Q: What does r²SCAN give for the (310) surface of Zn3BeS4 (P-43m) (ending in Zn (out of Zn2S2) over S, Zn2S (out of Zn2S2), S, Be (out of ZnBe) and S and, on the other side, ending in Zn (out of ZnBe) over S (out of Zn2S2), ZnBe, S, ZnS2 (out of Zn2S2) and S)?
A: The mean E_surf is 0.81 J m⁻², the unoccupied surface-state position below the conduction band edge is 0.20 eV and the directionally averaged mean tensile surface stress f is -0.2 N/m.